formula; symmetry; method; d ln M/d ln V; bulk modulus −V(∂P/∂V) [GPa]
Fe3Ir; No. 59; r²SCAN; 0.88; 185
CuMn2(PO4)3; P-1; r2SCAN+U; 0.11; 76.6
Sr2MnZn2As2O2; No. 139; r²SCAN; 0.14; 68.6
YZrS; No. 129; r²SCAN; 3.09; 87.4
MnTa2Se2S4; Cc; r2SCAN+rVV10; 0.53; 36.6
SrCaFeSnO6; F-43m; r2SCAN+U; 0.31; 163
Ti4CoGa3; No. 123; r²SCAN; 3.63; 129
Sc4InAl; P-6m2; r²SCAN; 0.32; 72.0
Ti6FeNi; No. 139; r²SCAN; 6.84; 125
Mn2FeAlC; No. 123; r²SCAN; 0.95; 135
YMnRu; No. 74; r²SCAN; 0.82; 111
V2CrNi; No. 123; r²SCAN; 3.77; 163
Co2NbGa; No. 225; r²SCAN; 1.22; 205
V5Al2; No. 12; r²SCAN; 4.47; 132
La2GaSi; Amm2; r²SCAN; 0.58; 59.5
Sc3CoNi8; No. 160; r²SCAN; 1.46; 160
Y12ScC7; No. 148; r²SCAN; -0.60; 74.0
Ba5RhIn; No. 15; r²SCAN; -0.07; 13.6
Sr3FeTiO7; No. 107; r2SCAN+U; 0.25; 145
V3WCr2; No. 123; r²SCAN; 5.10; 160
YbCo2; No. 227; r²SCAN; 0.65; 117
CoNi2; No. 11; r²SCAN; 0.67; 219
V3WCr4; P4/mmm; r²SCAN; 5.87; 170
La2MnSb4; No. 115; r2SCAN+rVV10; 0.26; 57.4